Computed values

- Na3SbS3 in P213: perturbation theory (r²SCAN) high-frequency dielectric constant ε∞ used in the AMSET calculation 4.6
- CuBe2BS4 in Pc, temperature: 300, bands: hse06, carriers: holes, doping: 19: perturbation theory (r²SCAN) high-frequency dielectric constant ε∞ used in the AMSET calculation 6.1
- ZnGa2O4 spinel, temperature: 300, bands: hse06, carriers: holes, doping: 19: perturbation theory (r²SCAN) high-frequency dielectric constant ε∞ used in the AMSET calculation 3.8
- LiSmSe2 in P3m1, temperature: 300, carriers: holes, doping: 19: perturbation theory (PBEsol) high-frequency dielectric constant ε∞ used in the AMSET calculation 6.2
- rock salt CaO in Fm-3m, temperature: 300, bands: hse06, carriers: holes, doping: 19: perturbation theory (r²SCAN) high-frequency dielectric constant ε∞ used in the AMSET calculation 3.5